Calculated properties

According to r2SCAN, La3Ni2Sn2 (space group #71) has a La 5d projected DOS at the Fermi level (states/eV per La atom) of 0.63, a La 4f projected DOS at the Fermi level (states/eV per La atom) of 0.065, a Ni 3d projected DOS at the Fermi level (states/eV per Ni atom) of 0.77, a Sn 5s projected DOS at the Fermi level (states/eV per Sn atom) of 0.015 and a Sn 5p projected DOS at the Fermi level (states/eV per Sn atom) of 0.56.
At the r2SCAN level, Y4Ni3Au (space group #25) shows an Y 4d projected DOS at the Fermi level (states/eV per Y atom) of 0.80, a Ni 3d projected DOS at the Fermi level (states/eV per Ni atom) of 0.32 and an Au 5d projected DOS at the Fermi level (states/eV per Au atom) of 0.055.
According to r2SCAN, BaNi3Si2 (space group C2/m) has a Ba 5d projected DOS at the Fermi level (states/eV per Ba atom) of 0.56, a Ni 3d projected DOS at the Fermi level (states/eV per Ni atom) of 0.57 and a Si 3p projected DOS at the Fermi level (states/eV per Si atom) of 0.49.
At the r2SCAN+rVV10 level, V2S (space group #129) shows a V 3d projected DOS at the Fermi level (states/eV per V atom) of 0.73 and a S 3p projected DOS at the Fermi level (states/eV per S atom) of 0.14.
At the r2SCAN level, Y2IrAl8 (space group #123) shows an Y 4d projected DOS at the Fermi level (states/eV per Y atom) of 0.40, an Ir 5d projected DOS at the Fermi level (states/eV per Ir atom) of 0.23 and an Al 3p projected DOS at the Fermi level (states/eV per Al atom) of 0.19.
According to r2SCAN, Ti2Ni3Zn (space group #123) has a Ti 3d projected DOS at the Fermi level (states/eV per Ti atom) of 1.23, a Ni 3d projected DOS at the Fermi level (states/eV per Ni atom) of 0.60 and a Zn 3d projected DOS at the Fermi level (states/eV per Zn atom) of 0.010.
According to r2SCAN, Zr2Co3Al (space group #194) has a Zr 4d projected DOS at the Fermi level (states/eV per Zr atom) of 0.74, a Co 3d projected DOS at the Fermi level (states/eV per Co atom) of 0.74 and an Al 3p projected DOS at the Fermi level (states/eV per Al atom) of 0.36.
According to r2SCAN, Sr2GaZrS5 (space group Cmc21) has a Sr 4d projected DOS at the Fermi level (states/eV per Sr atom) of 0.058, a Ga 4s projected DOS at the Fermi level (states/eV per Ga atom) of 0.23, a Ga 4p projected DOS at the Fermi level (states/eV per Ga atom) of 0.10, a Zr 4d projected DOS at the Fermi level (states/eV per Zr atom) of 1.06 and a S 3p projected DOS at the Fermi level (states/eV per S atom) of 0.059.
According to r2SCAN+rVV10, RbAm2SbS8 (space group Cm) has an Am 6d projected DOS at the Fermi level (states/eV per Am atom) of 0.11, an Am 5f projected DOS at the Fermi level (states/eV per Am atom) of 0.96, a Sb 5s projected DOS at the Fermi level (states/eV per Sb atom) of 0.036, a Sb 5p projected DOS at the Fermi level (states/eV per Sb atom) of 0.089 and a S 3p projected DOS at the Fermi level (states/eV per S atom) of 0.16.
According to r2SCAN+U, NiPtTaO6 (space group #102) has a Ni 3d projected DOS at the Fermi level (states/eV per Ni atom) of 0.20, a Pt 5d projected DOS at the Fermi level (states/eV per Pt atom) of 0.76, a Ta 5d projected DOS at the Fermi level (states/eV per Ta atom) of 0.061 and an O 2p projected DOS at the Fermi level (states/eV per O atom) of 0.27.
According to r2SCAN, SmRuSi (space group P4/nmm) has a Sm 5d projected DOS at the Fermi level (states/eV per Sm atom) of 1.00, a Ru 4d projected DOS at the Fermi level (states/eV per Ru atom) of 0.59 and a Si 3p projected DOS at the Fermi level (states/eV per Si atom) of 0.34.
According to r2SCAN, CaMg3Pt2 (space group #12) has a Ca 3d projected DOS at the Fermi level (states/eV per Ca atom) of 0.34 and a Pt 5d projected DOS at the Fermi level (states/eV per Pt atom) of 0.13.
At the r2SCAN level, BaCu4Al8 (space group #139) shows a Ba 5d projected DOS at the Fermi level (states/eV per Ba atom) of 0.34, a Cu 3d projected DOS at the Fermi level (states/eV per Cu atom) of 0.067 and an Al 3p projected DOS at the Fermi level (states/eV per Al atom) of 0.19.
According to r2SCAN, Mg5Au4Zn2 (space group #12) has an Au 5d projected DOS at the Fermi level (states/eV per Au atom) of 0.039 and a Zn 3d projected DOS at the Fermi level (states/eV per Zn atom) of 0.004.
At the r2SCAN+rVV10 level, rhenium pentabromide (space group #2) shows a Re 5d projected DOS at the Fermi level (states/eV per Re atom) of 1.17 and a Br 4p projected DOS at the Fermi level (states/eV per Br atom) of 0.35.
According to r2SCAN, Nb3Te4 (space group #12) has a Nb 4d projected DOS at the Fermi level (states/eV per Nb atom) of 0.29, a Te 5s projected DOS at the Fermi level (states/eV per Te atom) of 0.004 and a Te 5p projected DOS at the Fermi level (states/eV per Te atom) of 0.055.
According to r2SCAN, Pd8Bi2P (space group #71) has a Pd 4d projected DOS at the Fermi level (states/eV per Pd atom) of 0.26, a Bi 6s projected DOS at the Fermi level (states/eV per Bi atom) of 0.10, a Bi 6p projected DOS at the Fermi level (states/eV per Bi atom) of 0.45 and a P 3p projected DOS at the Fermi level (states/eV per P atom) of 0.27.
According to r2SCAN, CaCu2GaAl (space group #44) has a Ca 3d projected DOS at the Fermi level (states/eV per Ca atom) of 0.46, a Cu 3d projected DOS at the Fermi level (states/eV per Cu atom) of 0.11, a Ga 4s projected DOS at the Fermi level (states/eV per Ga atom) of 0.042, a Ga 4p projected DOS at the Fermi level (states/eV per Ga atom) of 0.58 and an Al 3p projected DOS at the Fermi level (states/eV per Al atom) of 0.45.
At the r2SCAN level, LaAmO4 (space group #166) shows a La 5d projected DOS at the Fermi level (states/eV per La atom) of 0.020, a La 4f projected DOS at the Fermi level (states/eV per La atom) of 0.011, an Am 6d projected DOS at the Fermi level (states/eV per Am atom) of 0.008, an Am 5f projected DOS at the Fermi level (states/eV per Am atom) of 1.05 and an O 2p projected DOS at the Fermi level (states/eV per O atom) of 0.24.
At the r2SCAN+rVV10 level, TiTaF (space group Cm) shows a Ti 3d projected DOS at the Fermi level (states/eV per Ti atom) of 1.15, a Ta 5d projected DOS at the Fermi level (states/eV per Ta atom) of 0.86 and a F 2p projected DOS at the Fermi level (states/eV per F atom) of 0.031.
At the r2SCAN level, Y2Au2Pb (space group #136) shows an Y 4d projected DOS at the Fermi level (states/eV per Y atom) of 0.41, an Au 5d projected DOS at the Fermi level (states/eV per Au atom) of 0.030, a Pb 6s projected DOS at the Fermi level (states/eV per Pb atom) of 0.026 and a Pb 6p projected DOS at the Fermi level (states/eV per Pb atom) of 0.21.
At the r2SCAN level, Hf5NiSb3 (space group P63/mcm) shows a Hf 5d projected DOS at the Fermi level (states/eV per Hf atom) of 0.77, a Ni 3d projected DOS at the Fermi level (states/eV per Ni atom) of 0.62, a Sb 5s projected DOS at the Fermi level (states/eV per Sb atom) of 0.014 and a Sb 5p projected DOS at the Fermi level (states/eV per Sb atom) of 0.092.
At the r2SCAN level, La2Pd6Au (space group P-3m1) shows a La 5d projected DOS at the Fermi level (states/eV per La atom) of 0.22, a La 4f projected DOS at the Fermi level (states/eV per La atom) of 0.025, a Pd 4d projected DOS at the Fermi level (states/eV per Pd atom) of 0.13 and an Au 5d projected DOS at the Fermi level (states/eV per Au atom) of 0.094.
At the r2SCAN level, Heusler ScNi2Sn (space group Fm-3m) shows a Sc 3d projected DOS at the Fermi level (states/eV per Sc atom) of 0.48, a Ni 3d projected DOS at the Fermi level (states/eV per Ni atom) of 0.62, a Sn 5s projected DOS at the Fermi level (states/eV per Sn atom) of 0.028 and a Sn 5p projected DOS at the Fermi level (states/eV per Sn atom) of 0.37.
At the r2SCAN level, ZrW2Mn9 (space group #166) shows a Zr 4d projected DOS at the Fermi level (states/eV per Zr atom) of 0.67, a W 5d projected DOS at the Fermi level (states/eV per W atom) of 1.11 and a Mn 3d projected DOS at the Fermi level (states/eV per Mn atom) of 0.79.
At the r2SCAN level, BaPtIn6 (space group #123) shows a Ba 5d projected DOS at the Fermi level (states/eV per Ba atom) of 0.35, a Pt 5d projected DOS at the Fermi level (states/eV per Pt atom) of 0.13, an In 5s projected DOS at the Fermi level (states/eV per In atom) of 0.044 and an In 5p projected DOS at the Fermi level (states/eV per In atom) of 0.27.
At the r2SCAN level, ScNiGe2 (space group Immm) shows a Sc 3d projected DOS at the Fermi level (states/eV per Sc atom) of 0.64, a Ni 3d projected DOS at the Fermi level (states/eV per Ni atom) of 0.34, a Ge 4s projected DOS at the Fermi level (states/eV per Ge atom) of 0.034 and a Ge 4p projected DOS at the Fermi level (states/eV per Ge atom) of 0.21.
At the r2SCAN level, CaLaGa4 (space group Immm) shows a Ca 3d projected DOS at the Fermi level (states/eV per Ca atom) of 0.41, a La 5d projected DOS at the Fermi level (states/eV per La atom) of 0.64, a La 4f projected DOS at the Fermi level (states/eV per La atom) of 0.062, a Ga 4s projected DOS at the Fermi level (states/eV per Ga atom) of 0.013 and a Ga 4p projected DOS at the Fermi level (states/eV per Ga atom) of 0.29.
According to r2SCAN, dichromium carbide (space group #62) has a Cr 3d projected DOS at the Fermi level (states/eV per Cr atom) of 0.95 and a C 2p projected DOS at the Fermi level (states/eV per C atom) of 0.11.
At the r2SCAN level, Sr2In3Al (space group P3m1) shows a Sr 4d projected DOS at the Fermi level (states/eV per Sr atom) of 0.12, an In 5s projected DOS at the Fermi level (states/eV per In atom) of 0.011, an In 5p projected DOS at the Fermi level (states/eV per In atom) of 0.066 and an Al 3p projected DOS at the Fermi level (states/eV per Al atom) of 0.074.
At the r2SCAN+rVV10 level, Cs2In2Br5 (space group #46) shows an In 5s projected DOS at the Fermi level (states/eV per In atom) of 0.19, an In 5p projected DOS at the Fermi level (states/eV per In atom) of 0.059 and a Br 4p projected DOS at the Fermi level (states/eV per Br atom) of 0.052.
At the r2SCAN level, PuIr6Si4 (space group #187) shows a Pu 6d projected DOS at the Fermi level (states/eV per Pu atom) of 0.19, a Pu 5f projected DOS at the Fermi level (states/eV per Pu atom) of 1.62, an Ir 5d projected DOS at the Fermi level (states/eV per Ir atom) of 0.40 and a Si 3p projected DOS at the Fermi level (states/eV per Si atom) of 0.097.